Se2S (P1) / r2SCAN+rVV10 / isochoric heat capacity (50 K) 31.8 J/(mol K) / isochoric heat capacity (100 K) 48.9 J/(mol K) / isochoric heat capacity (200 K) 64.2 J/(mol K) / isochoric heat capacity (298 K) 69.6 J/(mol K) / isochoric heat capacity (600 K) 73.5 J/(mol K) / isochoric heat capacity (1000 K) 74.4 J/(mol K)
Ti2Ni2AlSb (I-42d) / r²SCAN / isochoric heat capacity (50 K) 19.8 J/(mol K) / isochoric heat capacity (100 K) 69.6 J/(mol K) / isochoric heat capacity (200 K) 119.4 J/(mol K) / isochoric heat capacity (298 K) 135.0 J/(mol K) / isochoric heat capacity (600 K) 145.8 J/(mol K) / isochoric heat capacity (1000 K) 148.2 J/(mol K)